Computed values

Sc5Rh4Zn (P4/mmm) by DFT (r2SCAN) → Re(ε) at 633 nm -5.6, Im(ε) at 633 nm 11
tetragonal scandium zirconium titanium arsenide (ScZrTi2As2) (I4mm), keeping the ScZrTi2Sb2 lattice by hybrid DFT (HSE06) (remark: without LO-TO splitting) → highest optical phonon frequency at Γ 272 cm^-1
NbTaV (Imma), +1.5% shear strain between [100] and [001] by DFT-PBEsol → lowest optical phonon frequency at Γ (imaginary shown as negative) 93.34 cm^-1
rhombohedral Ga4CdSb4Se (R3m), O substituting for Sb, 3a position with (x, y, z) = (0, 0, 0.95) by r2SCAN+rVV10 with HSE06 band edges → charge-state transition level (+/−) referenced to the VBM 0.41 eV, charge-state transition level (+/−) under the CBM 0.39 eV
cubic intermetallic TaCoIrCu (F-43m) by DFT (r2SCAN) → enthalpy of formation -0.3 eV/atom
monoclinic Bi2Ba6PTe (P21/c) by r2SCAN+rVV10 → calculated VBM–CBM gap 0.0 eV
monoclinic rubidium plutonium bromide (Rb3PuBr7) (Cm) by r2SCAN+U → absolute local spin moment on Pu including SOC 3.84 Bohr magnetons
cubic gadolinium ruthenium oxide (Gd4Ru6O19) (I23) by DFT (r2SCAN) → mass per unit volume 7.55 g/cm³